Simulation summary

Formula, Space group, Method, Magnetization M [μB per atom]
Co3VTi4, "Pmmm, No. 47", r2SCAN meta-GGA, 0.0